| Crystal | Symmetry | Case | Theory | Remark | Result |
|---|---|---|---|---|---|
| KNdS$_{2}$ (10$\bar{1}$4) covered by Ta (110) | - | - | r2SCAN+rVV10 | - | shortest interatomic distance across the interface 2.51 Å; interface dipole (ID) 2.15 eV |
| EuCu2Ge2 | I4/mmm | - | r2SCAN+U | - | avg. spin mag. moment per Eu (own + induced) 7.01 μB |
| AgCa$_{3}$Ir | Fmmm, No. 69 | - | r2SCAN meta-GGA | - | ε$_{2}$ at 3 eV excluding the intraband (Drude) term 6.1; ε$_{2}$ at 5 eV excluding the intraband (Drude) term 5.1 |
| C8H8O2 | P-1 | - | r2SCAN+rVV10 shifted to the HSE06 gap | - | direct-transition absorption onset at α = 1 × 10⁴ cm⁻¹ 4.22 eV; computed absorption onset energy minus bandgap 0.16 eV; direct-transition absorption onset at α = 10 × 10⁴ cm⁻¹ 4.48 eV; α$_{direct}$ at λ = 589 nm 0.00 per μm; limiting efficiency of a 0.5-micrometre-thick solar cell based on the direct absorption spectrum 0.0 % |
| BrCl$_{6}$Cs$_{2}$Cu | I4/mmm, No. 139 | +3% [001]/[100] shear strain | CAM-B3LYP | - | computed min. direct gap 4.185 eV |
| Cd2Sn2Sb3 | R-3m | - | r2SCAN meta-GGA | - | square root of the Fermi-surface average of v_F² 6.36 10⁵ m/s; ħω_p,a 3.99 eV; Drude plasma frequency for E ∥ b 3.99 eV; plasma frequency for light polarized along c 2.94 eV |
| β-trisilicon tetranitride | - | interstitial In diffusion, singly positive | RPA+ on r2SCAN's orbitals | this method missed its lab check | migration barrier along [0 0 1] 0.04 eV |
| In4GaBi | Immm | - | r2SCAN meta-GGA | - | ρλ product along the least favorable axis 18.3 ×10⁻¹⁶ Ω m² |
| Pt$_{3}$TaTi$_{2}$ | Imma, No. 74 | - | r2SCAN meta-GGA | - | electronic density of states N(E$_{F}$) with SO coupling 0.62 per eV per atom; binding energy per atom relative to free atoms (SOC included) 6.25 eV atom⁻¹ |
| In$_{2}$O$_{5}$Pb | Cmcm, No. 63 | - | r2SCAN meta-GGA | - | mean Pb Bader volume 15.1 Å^3; mean In Bader volume 12.6 Å^3; mean O Bader volume 15.6 Å^3 |
| amorphous Al58Hf21Nb21 oxide | - | - | r2SCAN+rVV10 | a learned potential made the glass | ρ 5.144 g/cm3; modulus of elasticity 142.453 GPa; cation coordination number (mean) 5.274; average nearest-neighbor bond length 1.927 Å; formation energy relative to the pure elements -3.234 eV atom⁻¹ |
| AlSc$_{4}$Zn$_{3}$ | R$\bar{3}$m, No. 166 | - | r2SCAN meta-GGA | - | ab-plane electron-phonon resistivity at 300 K 26.63 uOhm cm; phonon-limited resistivity along the c axis at 300 K 26.75 uOhm cm; λ$_{ep}$ 0.254; average distance an electron travels between collisions at 300 K 6.117 nm |